compound	symmetry	system	theory	result
zircon-type hafnium silicate	-	defect pair of Ti incorporated on the Hf sublattice and a Si antisite on the Hf site	r²SCAN	transition level above valence band (+1/0) 0.12 eV; transition level above valence band (0/-1) 3.22 eV; transition level above valence band (-1/-2) 4.60 eV; transition level above valence band (-2/-3) 5.18 eV
calcium selenogallate	Fddd, No. 70	vanadium incorporated on the Ga sublattice, Wyckoff position 32h (0.08, 0.3, 0.25)	r²SCAN with HSE06 band edges	transition level above valence band (+2/+1) 0.18 eV; transition level below conduction band (+2/+1) 2.85 eV; transition level above valence band (+1/0) 0.73 eV; transition level below conduction band (+1/0) 2.30 eV; transition level above valence band (0/-1) 2.10 eV; transition level below conduction band (0/-1) 0.94 eV